Rb2In2As2O in C2/m by PBEsol => unit cell volume (Z = 2) 378.8 Å³, volume per atom 27.05 Å³
tetragonal In$_{2}$Zr in I4$_{1}$/amd, no. 141 by PBEsol => unit cell volume (24 atoms) 516.8 Å³
In2GaN3 in P-3m1 by GFN1-xTB (tight binding) => unit cell volume 78.45 Å³, number of atoms in the cell 6
FeNbO4 in Cmmm by PBEsol => unit cell volume 131.1 Å³, number of atoms in the cell 12, volume per atom 10.92 Å³
monoclinic S$_{4}$WZr in P2/m, no. 10 by r²SCAN+D3(BJ) => unit cell volume 118.9 Å³, number of formula units Z 1
hexagonal B$_{6}$Lu$_{5}$Ni$_{19}$ in P6/mmm, no. 191 by PBE => unit cell volume 354.6 Å³, number of formula units Z 1
tetragonal As$_{2}$F$_{12}$Sr in P-4m2, no. 115 by HSE06+D3 => unit cell volume (15 atoms) 227.6 Å³
Ta2Ir5RuSi4 in I4/mmm by MACE-MPA-0 (machine-learned potential) => unit cell volume (24 atoms) 334.1 Å³
Ti3MoSi4 in Pm by PBE => unit cell volume 117.4 Å³, number of atoms in the cell 8
C15 LaNi2 in Fd-3m by r²SCAN => unit cell volume 390.7 Å³, number of formula units Z 8
hexagonal HfSc$_{3}$ in P-6m2, no. 187 by PBEsol => unit cell volume 91.83 Å³, number of atoms in the cell 4, volume per atom 22.96 Å³
orthorhombic Al$_{3}$CoZr in Pnma, no. 62 by r²SCAN => unit cell volume (20 atoms) 317.0 Å³
monoclinic SSb$_{2}$Se$_{2}$ in P2$_{1}$/m, no. 11 by r²SCAN => unit cell volume (10 atoms) 284.5 Å³, volume per atom 28.45 Å³
tetragonal In$_{2}$MgS$_{4}$ in I-42m, no. 121 by LDA => unit cell volume (Z = 2) 331.5 Å³
tetragonal CuNi$_{4}$SbSn$_{2}$ in I4/mmm, no. 139 by r²SCAN+rVV10 => unit cell volume (16 atoms) 259.7 Å³
triclinic As$_{3}$IrSi$_{5}$ in P1, no. 1 by LDA => unit cell volume (9 atoms) 163.5 Å³
PtNiGe2 in Pmn21 by r²SCAN => unit cell volume (Z = 2) 119.9 Å³, volume per atom 14.98 Å³
Pt5TlSi in P4/mmm by r²SCAN => unit cell volume (Z = 1) 113.8 Å³
monoclinic F$_{6}$Hg$_{3}$O$_{2}$V in C2/m, no. 12 by r²SCAN+U+rVV10 => unit cell volume (Z = 2) 363.4 Å³
orthorhombic Br$_{3}$IRb$_{4}$ in Cmmm, no. 65 by LC-ωPBE => unit cell volume 707.1 Å³, number of formula units Z 2, volume per atom 44.19 Å³
Cu2ZrP2 in P-3m1 by PBEsol => unit cell volume 75.47 Å³, number of atoms in the cell 5
hexagonal LaN$_{3}$Zn$_{3}$ in P6$_{3}$/mmc, no. 194 by HSE06 => unit cell volume (14 atoms) 187.2 Å³
hexagonal C$_{2}$SiTi in P6$_{3}$mc, no. 186 by PBEsol => unit cell volume 92.96 Å³, number of atoms in the cell 8
cubic GaRhTi$_{6}$ in F4$_{1}$32, no. 210 by r²SCAN => unit cell volume 1016 Å³, number of atoms in the cell 64